Calculated properties

## tetragonal Fe3Pd5(110) surface (P4/mmm), film thickness 3.8 Å
DFT (r2SCAN) results
work function Φ: 4.75 eV

## Cr(PO4)(OH) (P-1)
r2SCAN+U results
enthalpy of formation: -2.04 eV per atom

## beta-TeO3, p-type carriers
HSE06 + spin-orbit coupling results
Seebeck coefficient S at room temperature and doping concentration 1e+18 cm⁻³: 754 μV K⁻¹
Seebeck coefficient S at room temperature and doping concentration 1e+19 cm⁻³: 555 μV K⁻¹
Seebeck coefficient S at room temperature and doping concentration 1e+20 cm⁻³: 357 μV K⁻¹
Seebeck coefficient S at room temperature and doping concentration 1e+21 cm⁻³: 162 μV K⁻¹

## monoclinic Cu2Cd3Cl8 (C2/m)
r2SCAN+rVV10 shifted to the HSE06 gap results
refractive index at 589 nm normal to the bc plane: 1.90
refractive index along the b axis at 589 nm: 1.95
n_c(589 nm): 1.95

## cubic GaAl3As4 (P-43m)
MPB, on r2SCAN with the gap of HSE06 results
min. wavelength for anomalous dispersion (negative β_2) in a waveguide: 745 nm

## monoclinic Zr2PtP (P21/m)
DFT (r2SCAN) results
reflectivity for light of wavelength 450 nm: 42 %
reflectivity for light of wavelength 550 nm: 44 %
reflectivity for light of wavelength 633 nm: 46 %
reflectivity for light of wavelength 650 nm: 46 %

## trigonal TiBr2 (P-3m1)
PBE+D3 results
atomic volume: 23.9 Å3/atom

## cubic InSi23 (Pm-3n), at 600 kelvin
DFT (r2SCAN) results
cutoff frequency for 50% of the phonon heat transport in 100 nm grains: 119 cm^-1
cutoff frequency for 90% of the phonon heat transport in 100 nm grains: 251 cm^-1

## Nb on BP(110)
DFT (r2SCAN) results
interfacial energy γ: 0.442 J/m^2

## Mg4PdAg3 (P4/mmm)
DFT (r2SCAN) results
electric field gradient V_zz at Pd: 0.58 ×10²¹ V/m²
Pd-site field-gradient asymmetry parameter: 0.00
absolute value of the nuclear quadrupole coupling constant of palladium: 9.32 MHz
highest Pd NQR frequency: 2.79 MHz

## hexagonal Sr6FeN5 (P63/mcm)
r2SCAN shifted to the HSE06 gap results
calculated optical absorption onset relative to E_g: 0.00 eV
direct absorption edge (α = 10 μm⁻¹): 1.27 eV
α_direct at λ = 589 nm: 3.2 per μm
limiting efficiency of a 0.5-micrometre-thick solar cell based on the direct absorption spectrum: 30.1 %

## orthorhombic HfTi2NiRh2Al3 (Amm2)
DFT (r2SCAN) results
second-order elastic constant C11: 231 GPa
second-order elastic constant C12: 119 GPa
second-order elastic constant C13: 118 GPa
second-order elastic constant C22: 275 GPa
second-order elastic constant C23: 125 GPa
second-order elastic constant C33: 270 GPa

## La0.63Zr0.16Hf0.12Ti0.09O1.69 glass
r2SCAN+rVV10 results
remark: a learned potential made the glass
dielectric constant (electronic part): 4.33
static permittivity ε_s: 25.9

## monoclinic BaCrTeO6 (C2), at 300 kelvin
DFT (r2SCAN) results
cubic anharmonic force as a percentage of the harmonic force at classical thermal displacements: 14
four-phonon share of heat-carrying phonon scattering in per cent: 5
percentage contribution of tunneling to thermal conductivity: 8

## Li3PdGa3O8 (R-3m)
DFT (r2SCAN) results
m_e* in the ab plane: 0.79 m₀
electron effective mass along c: 1.4 m₀

## orthorhombic Ba3In2Ge2 (Immm)
DFT (r2SCAN) results
shear modulus: 21.3 GPa
modulus of elasticity in tension: 53.0 GPa
ν: 0.24
density ρ: 5.39 g/cm³
bulk modulus under hydrostatic loading: 34.1 GPa
universal anisotropic index: 0.39

## orthorhombic Rb2Cu2ZrTe4 (C222)
r2SCAN+rVV10 results
calculated minimum direct band gap with spin-orbit coupling: 1.60 eV

## Sc7Pt2Te2 (Imm2)
DFT (r2SCAN) results
closest Sc–Pt contact distance: 2.68 Å
closest Sc–Te contact distance: 2.93 Å

## rhombohedral Ba4HfO6 (R-3c)
DFT (r2SCAN) results
shear modulus: 40 GPa
modulus of elasticity in tension: 103 GPa

## triclinic CoAs2Te2O10 (P-1)
r2SCAN+U results
hole effective mass at 19° from the a axis: 8.0 m₀
effective mass of holes at an angle of 13° to [1−1−1]: 11 m₀
effective mass of holes at an angle of 14° to [01−1]: 29 m₀

## tetragonal CsCdTlF4 (I4mm)
PET-MAD-S 1.6 (machine-learned potential) results
lowest optical-branch frequency at the BZ center (negative for an imaginary mode): -52.87 cm^-1

## rhombohedral Na2SrPbI6 (R3)
PBEsol+D3 results
single-crystal elastic constant C13: 17.02 GPa
single-crystal elastic constant C33: 23.83 GPa
single-crystal elastic constant C44: 6.86 GPa
ν_VRH: 0.391
aggregate compressional wave velocity V_P: 2.269 km/s
S-wave velocity of the polycrystalline material: 0.961 km/s

## tetragonal Zn2SnSiAs4 (I-4)
HSE06 + spin-orbit coupling results
Seebeck coefficient S of the undoped material at 900 K: -382 μV K⁻¹

## hexagonal ZnBe3Te4 (P63mc), H at an interstitial site (H_{i})
the study of a defect (r2SCAN+rVV10, against HSE06's band edges) results
defect formation energy at mid-gap under the most favorable growth conditions: 1.61 eV